First-principles data

crystal; space group; method; result
UCr2Na2Se6; No. 12; r²SCAN; "Cr quadrupolar coupling magnitude 2.38 MHz; highest Cr NQR frequency 1.19 MHz"
Pt8Zn2Al; C2/m; r²SCAN; "Al quadrupolar coupling magnitude 4.06 MHz; highest Al NQR frequency 1.11 MHz"
ScMgRbSe3; No. 11; r2SCAN+rVV10; "Mg quadrupolar coupling magnitude 3.94 MHz; highest Mg NQR frequency 1.07 MHz; principal component of the electric field gradient at the scandium site 1.35 ×10²¹ V/m²; EFG asymmetry (Sc) 0.65; Sc quadrupolar coupling magnitude 7.16 MHz; highest Sc NQR frequency 1.47 MHz"
Ni4La2GeP3; No. 115; r²SCAN; "Ge quadrupolar coupling magnitude 69.8 MHz; highest Ge NQR frequency 11.6 MHz"